Ca2Zn3Ga [Cm] by r2SCAN meta-GGA → electron–phonon mass-enhancement parameter λ 0.34, share of the total EPC constant due to the three lowest-frequency phonon branches 37 %, superconducting transition temperature 0.00 K, superconducting Tc from anisotropic theory 0.00 K, γ (with electron-phonon mass enhancement) 6.7 mJ/(K² mol of formula units), spin-summed Fermi-level DOS 0.36 per eV per atom
LaPtSi2 [Cmcm, #63] by PBEsol with spin–orbit coupling → electron–phonon mass-enhancement parameter λ 0.37, share of the total EPC constant due to the three lowest-frequency phonon branches 15 %, superconducting transition temperature 0.16 K, superconducting Tc from anisotropic theory 0.18 K, Tc (McMillan) 0.19 K, Tc (Allen-Dynes) 0.19 K
DyZn5 [P6/mmm, #191] by r2SCAN meta-GGA → electron–phonon mass-enhancement parameter λ 0.43, share of the total EPC constant due to the three lowest-frequency phonon branches 39 %, superconducting transition temperature neglecting 4f magnetic moments 0.33 K, anisotropic superconducting Tc neglecting 4f magnetic moments 0.38 K, McMillan Tc neglecting 4f magnetic moments 0.37 K, Allen–Dynes Tc neglecting 4f magnetic moments 0.38 K
Ta2Co [I4/mcm, #140] by r2SCAN meta-GGA → electron–phonon mass-enhancement parameter λ 0.54, share of the total EPC constant due to the three lowest-frequency phonon branches 32 %, superconducting transition temperature 1.6 K, superconducting Tc from anisotropic theory 1.7 K, Tc (McMillan) 1.8 K, Tc (Allen-Dynes) 1.8 K; vs experiment: superconducting temperature = 0.82 K (C16)